DFT results

We ran r2SCAN+rVV10 on monoclinic C8H8CoN4O2S2 (#14) and found that its bandgap pressure coefficient α_P is -16.0 meV/GPa, its calculated band-gap deformation potential dE_g/d ln V is 0.27 eV, its calculated direct-gap volume deformation potential a_V is 0.27 eV, its d ln M/d ln V is -0.03 and its B is 17.1 GPa.
When orthorhombic NaCuZrS3 (#63) is calculated with r2SCAN meta-GGA, the bandgap pressure coefficient α_P is -11.4 meV/GPa, the calculated band-gap deformation potential dE_g/d ln V is 0.49 eV, the calculated direct-gap volume deformation potential a_V is 0.23 eV and the B is 42.9 GPa.
When monoclinic In2CrF8 (#12) is calculated with r2SCAN+U, the bandgap pressure coefficient α_P is -89.0 meV/GPa, the calculated band-gap deformation potential dE_g/d ln V is 6.62 eV, the calculated direct-gap volume deformation potential a_V is 6.12 eV, the d ln M/d ln V is 0.01 and the B is 74.4 GPa.
When La3Ga5HfO14 (P321) is calculated with r2SCAN meta-GGA, the bandgap pressure coefficient α_P is 39.9 meV/GPa, the calculated band-gap deformation potential dE_g/d ln V is -5.38 eV, the calculated direct-gap volume deformation potential a_V is -4.62 eV and the B is 135 GPa.
When monoclinic KNiAl2(PO4)3·2H2O (#15) is calculated with r2SCAN+U, the bandgap pressure coefficient α_P is 38.0 meV/GPa, the calculated band-gap deformation potential dE_g/d ln V is -3.17 eV, the calculated direct-gap volume deformation potential a_V is -4.14 eV, the d ln M/d ln V is -0.02 and the B is 83.5 GPa.
We ran r2SCAN+U on rhombohedral Zn2CoF6 (#146) and found that its bandgap pressure coefficient α_P is 17.0 meV/GPa, its calculated band-gap deformation potential dE_g/d ln V is -1.15 eV, its calculated direct-gap volume deformation potential a_V is -1.15 eV, its d ln M/d ln V is -0.01 and its B is 67.9 GPa.
We ran r2SCAN+rVV10 on trigonal CsCaYBr6 (#163) and found that its bandgap pressure coefficient α_P is 40.0 meV/GPa, its calculated band-gap deformation potential dE_g/d ln V is -0.29 eV and its B is 7.3 GPa.
We ran r2SCAN meta-GGA on cubic Sr2IrTaO6 (#225) and found that its bandgap pressure coefficient α_P is 24.0 meV/GPa, its calculated band-gap deformation potential dE_g/d ln V is -4.73 eV, its calculated direct-gap volume deformation potential a_V is -4.79 eV and its B is 197 GPa.
We ran r2SCAN meta-GGA on orthorhombic CaAlF5 (#71) and found that its bandgap pressure coefficient α_P is 56.8 meV/GPa, its calculated band-gap deformation potential dE_g/d ln V is -5.03 eV, its calculated direct-gap volume deformation potential a_V is -4.82 eV and its B is 88.6 GPa.
We ran r2SCAN+rVV10 on monoclinic Sr3Ge2P4 (#14) and found that its bandgap pressure coefficient α_P is -35.3 meV/GPa, its calculated band-gap deformation potential dE_g/d ln V is 1.92 eV, its calculated direct-gap volume deformation potential a_V is 1.85 eV and its B is 54.5 GPa.
We ran r2SCAN+rVV10 on Sr3AsN (Pm-3m) and found that its bandgap pressure coefficient α_P is -42.2 meV/GPa, its calculated band-gap deformation potential dE_g/d ln V is 2.28 eV, its calculated direct-gap volume deformation potential a_V is 2.28 eV and its B is 53.9 GPa.
We ran r2SCAN+rVV10 on monoclinic Sb2O2(CO3) (#8) and found that its bandgap pressure coefficient α_P is -90.3 meV/GPa, its calculated band-gap deformation potential dE_g/d ln V is 2.38 eV, its calculated direct-gap volume deformation potential a_V is 3.64 eV and its B is 26.4 GPa.
When tetragonal SrCaCu2F8 (#82) is calculated with r2SCAN meta-GGA, the bandgap pressure coefficient α_P is 31.5 meV/GPa, the calculated band-gap deformation potential dE_g/d ln V is -2.13 eV, the calculated direct-gap volume deformation potential a_V is -3.19 eV, the d ln M/d ln V is -0.07 and the B is 67.5 GPa.
We ran r2SCAN+rVV10 on monoclinic Ag2HgGeTe2S2 (#5) and found that its bandgap pressure coefficient α_P is 135 meV/GPa, its calculated band-gap deformation potential dE_g/d ln V is -5.58 eV, its calculated direct-gap volume deformation potential a_V is -5.24 eV and its B is 41.2 GPa.
We ran r2SCAN+rVV10 on tetragonal K4TlI5 (#87) and found that its bandgap pressure coefficient α_P is -81.3 meV/GPa, its calculated band-gap deformation potential dE_g/d ln V is 1.21 eV, its calculated direct-gap volume deformation potential a_V is 1.17 eV and its B is 14.9 GPa.
We ran r2SCAN+U on tetragonal CrNbVO6 (#102) and found that its bandgap pressure coefficient α_P is -6.0 meV/GPa, its calculated band-gap deformation potential dE_g/d ln V is 1.42 eV, its calculated direct-gap volume deformation potential a_V is 0.97 eV, its d ln M/d ln V is 0.32 and its B is 238 GPa.
We ran r2SCAN meta-GGA on orthorhombic CaNb2N4 (#63) and found that its bandgap pressure coefficient α_P is -17.2 meV/GPa, its calculated band-gap deformation potential dE_g/d ln V is 3.43 eV, its calculated direct-gap volume deformation potential a_V is 2.69 eV and its B is 200 GPa.
When triclinic Ca4Co3C5 (#2) is calculated with r2SCAN meta-GGA, the bandgap pressure coefficient α_P is 4.3 meV/GPa, the calculated band-gap deformation potential dE_g/d ln V is -0.34 eV, the calculated direct-gap volume deformation potential a_V is 0.10 eV, the d ln M/d ln V is 1.20 and the B is 80.3 GPa.
We ran r2SCAN+rVV10 on MgHgSe2 (Pmn21) and found that its bandgap pressure coefficient α_P is 41.3 meV/GPa, its calculated band-gap deformation potential dE_g/d ln V is -2.10 eV, its calculated direct-gap volume deformation potential a_V is -2.10 eV and its B is 50.8 GPa.
When Na2Zn3F8 (C2/m) is calculated with r2SCAN meta-GGA, the bandgap pressure coefficient α_P is 30.3 meV/GPa, the calculated band-gap deformation potential dE_g/d ln V is -1.67 eV, the calculated direct-gap volume deformation potential a_V is -1.86 eV and the B is 55.0 GPa.
When triclinic C7H6Cl2N2S (#2) is calculated with r2SCAN+rVV10, the bandgap pressure coefficient α_P is -110 meV/GPa, the calculated band-gap deformation potential dE_g/d ln V is 1.23 eV, the calculated direct-gap volume deformation potential a_V is 0.86 eV and the B is 11.2 GPa.
We ran r2SCAN meta-GGA on tetragonal SrAg2F11 (#140) and found that its bandgap pressure coefficient α_P is -20.9 meV/GPa, its calculated band-gap deformation potential dE_g/d ln V is 0.92 eV, its calculated direct-gap volume deformation potential a_V is 0.82 eV, its d ln M/d ln V is 0.43 and its B is 44.0 GPa.
We ran r2SCAN meta-GGA on rhombohedral La2CuRhO6 (#148) and found that its bandgap pressure coefficient α_P is 5.3 meV/GPa, its calculated band-gap deformation potential dE_g/d ln V is -0.93 eV, its calculated direct-gap volume deformation potential a_V is -1.01 eV, its d ln M/d ln V is 0.04 and its B is 175 GPa.
We ran r2SCAN+U on tetragonal Ni(VO)2(PO4)2·4H2O (#87) and found that its bandgap pressure coefficient α_P is 11.4 meV/GPa, its calculated band-gap deformation potential dE_g/d ln V is -0.90 eV, its calculated direct-gap volume deformation potential a_V is -0.57 eV, its d ln M/d ln V is 0.13 and its B is 79.3 GPa.
We ran r2SCAN meta-GGA on tetragonal CaMgF4 (#125) and found that its bandgap pressure coefficient α_P is 76.0 meV/GPa, its calculated band-gap deformation potential dE_g/d ln V is -6.25 eV, its calculated direct-gap volume deformation potential a_V is -6.29 eV and its B is 82.2 GPa.
We ran r2SCAN meta-GGA on trigonal Y2O2Se (#164) and found that its bandgap pressure coefficient α_P is 14.6 meV/GPa, its calculated band-gap deformation potential dE_g/d ln V is -1.72 eV, its calculated direct-gap volume deformation potential a_V is -2.83 eV and its B is 118 GPa.
We ran r2SCAN+rVV10 on Sr5Bi2OS (P4/mmm) and found that its bandgap pressure coefficient α_P is -42.8 meV/GPa, its calculated band-gap deformation potential dE_g/d ln V is 1.88 eV, its calculated direct-gap volume deformation potential a_V is 1.88 eV and its B is 43.9 GPa.
We ran r2SCAN+U on monoclinic NiFe2(PO4)2 (#4) and found that its bandgap pressure coefficient α_P is 8.6 meV/GPa, its calculated band-gap deformation potential dE_g/d ln V is -0.85 eV, its calculated direct-gap volume deformation potential a_V is -0.80 eV, its d ln M/d ln V is 0.05 and its B is 98.1 GPa.
We ran r2SCAN+U on monoclinic FeSbF4 (#12) and found that its bandgap pressure coefficient α_P is -7.4 meV/GPa, its calculated band-gap deformation potential dE_g/d ln V is 0.13 eV, its calculated direct-gap volume deformation potential a_V is 0.13 eV, its d ln M/d ln V is 0.03 and its B is 17.2 GPa.
We ran r2SCAN+rVV10 on monoclinic C4H4Li2O6 (#14) and found that its bandgap pressure coefficient α_P is -33.8 meV/GPa, its calculated band-gap deformation potential dE_g/d ln V is 1.07 eV, its calculated direct-gap volume deformation potential a_V is 1.01 eV and its B is 31.7 GPa.
We ran r2SCAN+U on Ca2FeO3Cl (P4/nmm) and found that its bandgap pressure coefficient α_P is -4.8 meV/GPa, its calculated band-gap deformation potential dE_g/d ln V is 0.28 eV, its calculated direct-gap volume deformation potential a_V is 0.13 eV, its d ln M/d ln V is 0.04 and its B is 58.1 GPa.
We ran r2SCAN meta-GGA on trigonal La3Ga5SiO14 (#143) and found that its bandgap pressure coefficient α_P is 47.3 meV/GPa, its calculated band-gap deformation potential dE_g/d ln V is -4.69 eV, its calculated direct-gap volume deformation potential a_V is -4.54 eV and its B is 99.0 GPa.